DFT results

## Sc$_{2}$GaN$_{3}$ (space group Immm, orthorhombic)
PBEsol results
volume of the unit cell (Z = 2): 128.1 Å³

## Mg$_{3}$Nb$_{2}$O$_{8}$ (space group C2/c, monoclinic)
r2SCAN results
volume of the unit cell (52 atoms): 573.6 Å³
volume per atom: 11.03 Å³

## TlCaBr$_{3}$ (space group Cmcm, orthorhombic)
r²SCAN+rVV10 results
volume of the unit cell (Z = 4): 634.6 Å³
volume per atom: 31.73 Å³

## CaMgS$_{2}$ (space group R$\bar{3}$m, rhombohedral)
mBEEF results
volume of the unit cell (hexagonal axes): 245.5 Å³
number of formula units Z: 3
volume per atom: 20.46 Å³

## Sc$_{3}$MgN (space group Cm, monoclinic)
r2SCAN results
volume of the unit cell (20 atoms): 380.8 Å³
volume per atom: 19.04 Å³

## Ir$_{8}$Pt (space group I4/mmm, tetragonal)
PBEsol results
volume of the unit cell (18 atoms): 254.9 Å³

## PdCu$_{5}$ (space group P$\bar{6}$2m, hexagonal)
PBEsol results
volume of the unit cell: 71.69 Å³
number of formula units Z: 1

## Hf$_{6}$Pt$_{7}$Al$_{16}$ (space group Fm$\bar{3}$m, cubic)
r2SCAN results
volume of the unit cell: 1863 Å³
number of atoms in the cell: 116
volume per atom: 16.06 Å³

## BiI3 (space group P-31m)
r²SCAN+rVV10 results
volume of the unit cell (Z = 2): 343.9 Å³

## GaGe$_{2}$SbSe$_{5}$ (space group P3m1, trigonal)
optB88-vdW results
volume of the unit cell: 233.0 Å³
number of atoms in the cell: 9
volume per atom: 25.89 Å³

## ZrRuSi (space group Imm2, orthorhombic)
LDA results
volume of the unit cell (12 atoms): 191.0 Å³

## ScGaO$_{3}$ (space group R3m, rhombohedral)
r2SCAN results
volume of the unit cell (hexagonal axes): 165.2 Å³
number of atoms in the cell: 15
volume per atom: 11.01 Å³

## MnFeGaSe$_{4}$ (space group I$\bar{4}$, tetragonal)
r2SCAN results
volume of the unit cell: 345.8 Å³
number of atoms in the cell: 14
volume per atom: 24.70 Å³

## GaAl$_{2}$BAs$_{4}$ (space group P3m1, trigonal)
HSE06 results
volume of the unit cell (Z = 1): 164.8 Å³

## TaW$_{6}$N$_{8}$ (space group P6$_{3}$/mmc, hexagonal)
r2SCAN results
volume of the unit cell: 316.5 Å³
number of atoms in the cell: 30
volume per atom: 10.55 Å³

## fcc La
PBEsol results
volume of the unit cell (4 atoms): 136.7 Å³